Task: estimate the DFT-r2SCAN result for ScGe (space group Cmcm, #63).
Answer: second-order elastic constant C44 79.7 GPa, second-order elastic constant C55 81.3 GPa and second-order elastic constant C66 62.4 GPa